DFT (r2SCAN) gives FrLiHgSe2 (I-4m2) a volume of the conventional unit cell (Z = 2) of 296.0 Å³ and a volume per atom of 29.60 Å³.
vdW-DF3-opt2 gives HgBe4Se4Te (Imm2) a volume of the conventional unit cell (Z = 2) of 407.6 Å³.
DFT (r2SCAN) gives Ba4Zn3Fe2Si3O16 (P21) a volume of the conventional unit cell (56 atoms) of 835.5 Å³ and a volume per atom of 14.92 Å³.
hybrid DFT (HSE06) gives Li2MgPbS4 (I-4) a volume of the conventional unit cell (16 atoms) of 364.6 Å³.
r2SCAN+rVV10 gives HfC2O5 (P-1) a volume of the conventional unit cell (64 atoms) of 809.0 Å³.
DFT-PBEsol gives V7Pt (I4/mmm) a volume of the conventional unit cell of 209.0 Å³ and a number of formula units Z of 2.
vdW-DF2 predicts that Cs2GeCl5Br (I4mm) has a volume of the conventional unit cell (Z = 2) of 586.2 Å³.
hybrid DFT (HSE06) gives Rh10NiPt (I4/mmm) (remark: doubtful) a volume of the conventional unit cell (24 atoms) of 325.2 Å³ and a volume per atom of 13.55 Å³.
DFT (LDA) gives Ge2SiC (P3m1) a volume of the conventional unit cell of 64.11 Å³ and a number of formula units Z of 1.
DFT (r2SCAN) predicts that KMoF4 (C2/c) has a volume of the conventional unit cell (Z = 4) of 386.9 Å³.
DFT-PBEsol predicts that WRuCoSi3 (Pmm2) has a volume of the conventional unit cell of 87.10 Å³ and a number of formula units Z of 1.
DFT (LDA) predicts that PbSb (P-6m2) has a volume of the conventional unit cell (2 atoms) of 54.98 Å³.